DFT results

* MnNb₂Ti (space group I4/mmm): DFT-r2SCAN incompressibility 176 GPa
* Al₂Au₆Ag (space group Amm2): DFT-r2SCAN computed electronic band gap 0.00 eV
* PdNa₂P₂O₇ (space group C2/c): DFT-HSE06 ε_inf 2.68, refractive index (RI) 1.64, n_max − n_min 0.022, optical reflectivity at photon energies below E_g 0.058, electronic polarizability 13.3 Å³ per formula unit
* Mo₅Nb₄ (space group P3̄m1): DFT-r2SCAN lattice parameter a 4.524 Å, unit-cell edge length c 8.419 Å
* Al₃Ga₂ (space group R3̄m): DFT-r2SCAN atomic volume 16.4 A^3/atom
* TiNi₂O₄ (space group Fd3̄m): r2SCAN+U average linear thermal expansion coefficient at 300 K from r2SCAN+U in the full quasi-harmonic approximation 6.5 ppm/K, fraction of the positive contribution to thermal expansion canceled by modes with negative Grüneisen parameters at 300 K (r2SCAN+U) 0.00 %, κ_L/CLTE ratio at T = 300 K calculated with r2SCAN+U 3.83 MW/m
* ZnMgLa₂S₅ (space group Cmc2₁), (010) surface plane, outermost layer S, subsurface S, from the bulk band edges: DFT-HSE06 valence band maximum below the vacuum level 6.55 eV
* Hg₅Na (space group Immm): DFT-r2SCAN theoretical density 11.28 g/cm3, ΔE vs. competing phases 7 meV per atom, cohesive energy 0.71 eV per atom, N(E_F) 0.30 per eV per atom